First-principles data

crystal & space group & case & theory & remark & result \\
\hline
CuAu-ordered GaAlN2 & P-4m2 & +3.38% shear strain between [100] and [001] & PET-OMAD-S (machine-learned potential) & - & lowest q = 0 optical phonon frequency ν_opt (minus sign if imaginary) 242.7 1/cm; lattice thermal conductivity (κxx + κyy + κzz)/3 at room temperature 124.6 W/mK; lattice thermal conductivity perpendicular to the c axis at room temperature 134.9 W/mK; phonon thermal conductivity along the c-axis at room temperature 103.9 W/mK; directionally averaged lattice thermal conductivity at room temperature without isotope scattering 132.7 W/mK \\
tetragonal TbNi10Si2 & P4/nmm, no. 129 & - & r²SCAN & - & bare Drude plasma energy 2.90 eV; lowest of the three principal unscreened plasma energies 2.65 eV; lowest volume plasmon energy Ep 15.79 eV; LSPR quality factor −ε′/ε″ (λ = 633 nm) 0.21; solar absorptance αs (opaque) 36 %; visible light transmittance of a 10 nm film 20 % \\
tetragonal Sr2ZnN2 & I4/mmm, no. 139 & substitutional aluminum on the zinc site & r²SCAN with HSE06 band edges & - & unpaired-electron count n_unp at a net charge of +1 0.00; unpaired-electron count n_unp at a net charge of 0 1 \\
hexagonal ScCuAl & P-62m, no. 189 & - & r²SCAN & - & colour parameter L* 79; a* value -1; CIELAB b* -2; C* value in CIELAB color space 2 \\
rhombohedral ordered ZnSe0.25S0.75 & R3m, no. 160 & - & G0W0 from HSE06 & - & smallest direct quasiparticle gap from G0W0 on top of HSE06 3.37 eV; smallest vertical gap relative to the band gap Eg, both from HSE06-based G₀W₀ 0.00 eV \\
Y2MgSn2 & P4/mbm & - & r²SCAN & - & colour parameter L* 76; a* value 1; CIELAB b* 2; C* value in CIELAB color space 2 \\
orthorhombic AuScSnS3 & Cmcm, no. 63 & 119Sn Mössbauer spectrum & r²SCAN & - & δ(Sn) relative to CaSnO3 or SnO2 3.22 mm/s; Sn quadrupole splitting -1.07 mm/s; EFG tensor eigenvalue Vzz for Sn 11.9 ×10²¹ V/m²; η of the EFG at Sn 0.73 \\
In3AsSe6 & P-1 & (001) surface & r²SCAN+rVV10 & - & surface energy γ 0.17 J m-2 \\
orthorhombic BaY2Te4 & Pnma, no. 62 & T/K = 600 & r²SCAN+rVV10 & - & κL along a 0.66 W/mK; phonon thermal conductivity along b 1.4 W/mK; lattice thermal conductivity κl in the c direction 0.78 W/mK \\
trigonal BiScNpO6 & P-31c, no. 163 & - & r²SCAN shifted to the HSE06 gap & - & photon energy at which the direct absorption coefficient reaches 1 μm⁻¹ 2.95 eV; calculated absorption onset relative to the band gap 0.12 eV; photon energy at which the direct absorption coefficient reaches 10 μm⁻¹ 3.54 eV; direct absorption coefficient at 589 nm 0.00 per μm; ideal solar conversion efficiency of a 0.5 micron thick PV cell without phonon-assisted absorption 4.9 % \\
trigonal VCrAl & P3m1, no. 156 & - & r²SCAN & - & volume-specific absorption cross-section σ_abs/V of a small sphere in H₂O (400–700 nm) 9.6 μm²/μm³; volume-specific absorption cross-section σ_abs/V of a small sphere in H₂O (700–1350 nm) 4.9 μm²/μm³ \\
tetragonal Mg3BN3 & P4/mmm, no. 123 & +2% axial strain along [001] at fixed cross-section & r²SCAN & without LO-TO splitting & ω_max(Γ) 1755 1/cm \\
NbMnB3 & Cmcm & - & r²SCAN & - & net magnetization 0.00 μB per atom \\
YAgSe2 & R-3m & - & r²SCAN+rVV10 & - & number of 4d electrons per silver atom in filled states 9.8; occupied Ag 4d band center relative to the valence band maximum -3.21 eV; number of 4d electrons per yttrium atom in filled states 1.7; number of 4p electrons per selenium atom in filled states 4.8; occupied Se 4p band center relative to the valence band maximum -2.06 eV \\
cubic Mg8Sn4Bi & Pm-3m, no. 221 & - & r²SCAN & - & absorptive part of the interband relative permittivity at 0.5 eV 43; absorptive part of the interband relative permittivity at 0.75 eV 25; absorptive part of the interband relative permittivity at 1 eV 11; absorptive part of the interband relative permittivity at 1.25 eV 8.8; absorptive part of the interband relative permittivity at 1.5 eV 7.9; absorptive part of the interband relative permittivity at 2 eV 21 \\
triclinic C14H20ClIrN2S & P-1, no. 2 & - & r²SCAN+rVV10 & - & EFG tensor eigenvalue Vzz for S 18.9 ×10²¹ V/m²; η of the EFG at S 0.15; magnitude of the S quadrupole coupling constant 31.6 MHz; highest zero-field quadrupole resonance frequency of the S nuclei 15.9 MHz; EFG tensor eigenvalue Vzz for Cl 12.4 ×10²¹ V/m²; η of the EFG at Cl 0.13 \\